TaV5Sn6 in Immm, #71 | DFT (PBEsol) | volume of the unit cell (Z = 2) 477.3 Å³
Y2Sc3N5 in Immm, #71 | DFT (PBE) | volume of the conventional unit cell (20 atoms) 258.3 Å³
Ti2Ta5Nb in I4/mmm, #139 | hybrid DFT (HSE06) | unit cell volume 283.5 Å³ | number of formula units Z 2
alpha-W2C in P-3m1, #164 | DFT (r2SCAN) | unit cell volume 37.46 Å³ | number of formula units Z 1
Ti2WNbRu4 in P4/mmm, #123 | hybrid DFT (HSE06) | cell volume 117.3 Å³ | number of formula units Z 1 | volume per atom 14.66 Å³
TaSbV2O10 in Amm2, #38 | PET-OMat-S (machine-learned potential) | unit cell volume (28 atoms) 444.9 Å³
CaBiO2Br in C2/m | DFT (r2SCAN) | unit-cell volume (Z = 4) 388.9 Å³ | volume per atom 19.45 Å³
Li2Ga2O3Te in C2, #5 | DFT (PBEsol) | conventional cell volume (Z = 2) 274.0 Å³
ZrMo3N2 in Amm2, #38 | DFT (PBEsol) | unit-cell volume (Z = 2) 154.7 Å³
ScAuTe2 in R3m, #160 | DFT (PBEsol) | cell volume (hexagonal axes) 337.7 Å³ | number of formula units Z 3 | volume per atom 28.15 Å³
Sr2YO3 in C2/m, #12 | MACE-MPA-0 (machine-learned potential) | unit cell volume (Z = 2) 202.1 Å³
CaF2-type CoSi2 | SCAN+rVV10 | volume of the unit cell 148.5 Å³ | number of atoms in the cell 12 | volume per atom 12.38 Å³
TiHf4AlC2 in P-6m2 | r2SCAN+SOC | cell volume V (8 atoms) 133.0 Å³ | volume per atom 16.63 Å³
InAlAsBi in Pmm2 | DFT (PBEsol) | cell volume 119.2 Å³ | number of formula units Z 1
Pb2ZrTiO6 in Pmm2, #25 | MACE-MPA-0+D3(BJ) (machine-learned potential) | cell volume 140.2 Å³ | number of atoms in the cell 10
Co3PtSi4 in R3, #146 | DFT (PBEsol) | volume of the conventional unit cell (hexagonal axes, 24 atoms) 277.2 Å³
BeSe in P-3m1, #164 | PET-OMat-S+D3(BJ) (machine-learned potential) | cell volume V (Z = 2) 70.71 Å³
CoSi4 in P4/mmm, #123 | DFT (r2SCAN) | conventional cell volume 69.90 Å³ | number of formula units Z 1 | volume per atom 13.98 Å³
Li2MgSnS4 in P2/m, #10 | hybrid DFT (HSE06) | cell volume V (Z = 1) 143.2 Å³
BiIn2 in Fm-3m, #225 | MS2 | volume of the conventional unit cell 396.7 Å³ | number of atoms in the cell 12
TaNbVN3 in P3m1 | rev-vdW-DF2 | unit cell volume (Z = 1) 61.00 Å³
Cs2KMoBr4Cl2 in I4/mmm, #139 | optPBE-vdW | cell volume V 714.2 Å³ | number of formula units Z 2 | volume per atom 35.71 Å³
C16H18O2S in P21, #4 | r2SCAN+rVV10 | conventional cell volume (74 atoms) 677.1 Å³
Al5P4As in Imm2, #44 | DFT (PBEsol) | volume of the conventional unit cell 418.7 Å³ | number of atoms in the cell 20 | volume per atom 20.93 Å³
CsCuO in Cmcm | MS-PBEl | cell volume V 333.1 Å³ | number of formula units Z 4 | volume per atom 27.76 Å³
α-quartz SiO2 in P3221, #154 | rigid-ion Morse (force field) | conventional cell volume 114.1 Å³ | number of formula units Z 3
KEuPd5Ag5 in Cmm2, #35 | DFT (r2SCAN) | volume of the conventional unit cell 476.5 Å³ | number of formula units Z 2
Ga3VO6 in F222, #22 | r2SCAN+U | cell volume V 1704 Å³ | number of formula units Z 16 | volume per atom 10.65 Å³
SbAs3O2S3 in P21/m, #11 | r2SCAN+D4 | volume of the conventional unit cell (18 atoms) 416.2 Å³
CsInH4 in I41/amd, #141 | r2SCAN+rVV10 | cell volume V (24 atoms) 477.4 Å³
C10H10Br2Cl4N2O2U in C2/m, #12 | r2SCAN+rVV10 | volume of the unit cell 896.5 Å³ | number of formula units Z 2
A15 Cr3Ga in Pm-3n | DFT (r2SCAN) | unit cell volume (8 atoms) 115.3 Å³